Calculated properties

According to HSEsol, the (001) surface of WPd12 (Im-3) (3.7 Å film) has a computed bandgap energy of 0.00 eV.

At the r2SCAN+rVV10 level, I4/mcm Ta2Si(101) on Pnma PtSi(101), fit 3 shows a separation work of 3.66 J/m^2, a shortest interatomic distance across the interface of 2.32 Å and a contact potential difference of -1.06 eV.

According to r2SCAN + SOC, holes in ScNbIr2Sb2 (Pmn21) (remark: The undoped crystal's own electrons and holes change the coefficient by 10 μV/K or more up to 10¹⁸ per cm³ at 600 K and up to 10¹⁹ at 900 K, and the second set's often at heavier doping and lower temperature too. Those values, of which some even have their sign reversed, hang on the gap, and on giving electrons and holes the same relaxation time. HSE06 gives these bands a gap of 0.94 eV) has a maximum power factor per unit relaxation time (PF/τ) at room temperature of 6.2 ×10¹⁰ W/(m K² s), a maximum power factor per unit relaxation time (PF/τ) at 600 K of 12 ×10¹⁰ W/(m K² s) and a maximum power factor per unit relaxation time (PF/τ) at 900 K of 17 ×10¹⁰ W/(m K² s).

At the r2SCAN with HSE06 band edges level, an indium self-interstitial in brownmillerite barium indate (remark: further charges may be stable) shows an E(+3/+1) - E_VBM of 1.62 eV.

At the r2SCAN meta-GGA level, the (30-31) surface plane of hexagonal S4Ti3 (P63/m) (terminated by S (out of TiS2), with TiS (out of TiS2) and S beneath) shows a surface energy γ of 0.82 J/m^2.

At the r2SCAN meta-GGA level, C15 HoRh2 shows a formation energy per atom of -0.82 eV/atom.

According to HSE06 hybrid DFT, BaFe2(P2O7)2 (C2/c) has an electronic dielectric constant of 3.07, a n of 1.75, an optical birefringence of 0.029, a normal-incidence reflectivity from ε_∞ of 0.075 and an α_el of 25.7 Å³ per formula unit.

According to r2SCAN+rVV10, P4/ncc Sr3SiO5(110) on P42/mnm MgTa2O6(101) has a separation work of 1.19 J/m^2, a shortest interatomic distance across the interface of 1.86 Å and an interface dipole potential of -2.42 eV.

At the r2SCAN with HSE06 band edges level, a substitutional iron impurity at the tin site in monoclinic O4SnTi (Cm) (on the 2a site, fractional coordinates 0.68, 0, 0.65) (remark: further charges may be stable) shows an E_ZPL (electron capture, initial charge 0) of 2.35 eV, a structural relaxation energy after a defect of charge 0 captures an electron of 1.17 eV, a mean phonon energy E_ph for capture of an electron by the 0 charge state of 70 meV, a lower-bound Huang-Rhys factor for capture of an electron by the defect with charge 0 of 16.7, a classical electron capture barrier for charge state 0 of 0.29 eV and a peak emission energy E_em for electron capture at charge 0 (if radiative) of 1.18 eV.

According to r2SCAN shifted to the HSE06 gap, monoclinic Au2GdO16S4 (C2/m) has a refractive index n at 12° from [100] (λ = 589 nm) of 1.71, an index of refraction at 589 nm for light polarized 30° from the c-axis of 2.02 and a refractive index along the b axis at 589 nm of 2.15.

According to a calculation of effective masses (r2SCAN on HSE06's structure, without spin-orbit coupling), tetragonal Hg2Mg3Se5 (I-4m2) has a splitting between the spin-up and spin-down conduction band minima of 0.00 eV, an energy separation to the next conduction band at the CBM of 2.10 eV, a minimum VB1–VB2 splitting over states near the VBM of 0.00 eV, a m_h* along the lightest direction of 0.60 m_e, a hole effective mass in the heaviest direction of 22.09 m_e and a splitting between the spin-up and spin-down valence band maxima of 0.00 eV.

According to r2SCAN with HSE06 band edges, a substitutional nickel impurity at the aluminum site in rhombohedral Al2B2BaO7 (R32) has an E(+1/0) - E_VBM of 0.79 eV, an E_CBM - E(+1/0) of 5.60 eV, an E(0/-1) - E_VBM of 3.03 eV, an E_CBM - E(0/-1) of 3.36 eV and an E(-1/-2) - E_VBM of 6.30 eV.

According to HSE06 hybrid DFT, monoclinic Ag2Mn2NpS6 (C2/m) has a computed direct band gap of 0.44 eV.

At the r2SCAN meta-GGA level, tetragonal AsCa2Pd4Sn3 (P-4m2) shows a mean Bader atomic volume of calcium of 15.1 Å^3, a mean Bader atomic volume of palladium of 23.3 Å^3, a mean Bader atomic volume of tin of 23.7 Å^3 and a mean Bader atomic volume of arsenic of 23.0 Å^3.

At the r2SCAN meta-GGA level, monoclinic CaIrO6Y2 (P21/c) shows a separation of the two highest valence bands in the VBM spin channel of 0.04 eV.

At the r2SCAN meta-GGA level, the (0001) surface plane of trigonal I6Sb2Sc6Te (P-3m1) shows a surface energy γ of 0.03 J/m^2.